ZnMnIn2F6 (Fm-3m) / r2SCAN+U / n(In 5p) per atom summed over filled states 0.5 / band center ε_5p − E_VBM of occupied In states -4.27 eV / n(F 2p) per atom summed over filled states 5.7 / band center ε_2p − E_VBM of occupied F states -4.24 eV